Simulation summary

Compound	Symmetry	Method	Result
Ni-Cd-Pb compound Ni₂CdPb	P6̄m2, hexagonal	PET-OMat-S (machine-learned potential)	cell volume V 217.2 Å³; number of formula units Z 3; volume per atom 18.10 Å³
pseudo-hollandite TlCr₅Se₈	-	AM05	cell volume V (Z = 2) 555.0 Å³
Tl₂MgNiGaAl₉F₃₆	P1̄, triclinic	r²SCAN	cell volume V (Z = 1) 613.5 Å³
K3Pm3NpS8	R-3m	r2SCAN+rVV10	cell volume V (hexagonal axes, Z = 3) 1286 Å³; volume per atom 28.57 Å³